DFT results

CdSiP2 (I-42d), Cd vacancy; DFT-HSE06 (remark: further charges may be stable); transition level (2+/-) above Ev: 0.26 eV; transition level (2+/-) below Ec: 1.75 eV; double acceptor level (-/2-) above Ev: 0.67 eV; double acceptor level (-/2-) below Ec: 1.35 eV
NbTaSi₂P₂ (P4mm); DFT-r2SCAN; bulk modulus B0: 180 GPa
NiPt₃W (C2/c); SevenNet-0 (machine-learned potential); formation energy: -0.27 eV per atom
Mo₆TlO₁₇(101̄2) slab (P3̄m1), top layer O, then O, O (out of TlO) and MoO; DFT-r2SCAN; work function: 6.22 eV